{"formula": "tetragonal TlBC4N4", "sg": "I41/a, No. 88", "xc": "r²SCAN", "hole effective mass in the ab plane [m₀]": 2.9}
{"formula": "monoclinic Mg2Na3SbSe6", "sg": "C2/m, No. 12", "xc": "r²SCAN", "m_h* along b [m₀]": 0.59, "a-axis hole mass m_h,a [m₀]": 0.59, "effective hole mass along the ab-plane normal [m₀]": 5.6}
{"formula": "orthorhombic C6H4CdN2O4S3", "sg": "P212121, No. 19", "xc": "r²SCAN+rVV10", "a-axis hole mass m_h,a [m₀]": 2.5, "m_h* along b [m₀]": 6.6}
{"formula": "orthorhombic LiVO5Te", "sg": "P212121, No. 19", "xc": "r²SCAN", "hole effective mass along the c axis [m₀]": 3.1, "a-axis hole mass m_h,a [m₀]": 3.6, "m_h* along b [m₀]": 5.8}